DFT results

[r2SCAN+rVV10 with HSE06 band edges] GeSb2Te4 (GST124) (R3m), Te-on-Sb antisite defect, Wyck. 3a, frac. coords. 0 0 0.57, most defect-favoring growth limit (remark: further charges may be stable): ΔE_f(q = +1) with the Fermi energy at the VBM = 0.89 eV, ΔE_f(q = 0) with the Fermi energy at the VBM = 1.08 eV, ΔE_f(q = -1) with the Fermi energy at the VBM = 1.24 eV
[DFT (r2SCAN)] SrAlSiN3 (P2_1), T = 600 K: third- to second-order force ratio F_3/F_2 in percent at classical thermal displacements = 17, 4ph percentage of the scattering rate of heat-carrying modes = 8, Wigner coherence term as a percentage of total κ_L = 7
[r2SCAN with HSE06 band edges] Ag2CdSiS4 (Pmn21), Si vacancy, in the growth that favours it most (remark: further charges may be stable): ΔE_f(q = -4) with the Fermi energy at the VBM = 8.14 eV
[DFT (r2SCAN)] Na2Cr2TiS6 (C2/m), at 300 K: median free path ℓ of the phonons that carry heat = 16 nm, median group velocity of heat-carrying phonons = 3.0 km s⁻¹, median τ_ph (heat carriers) = 5.1 ps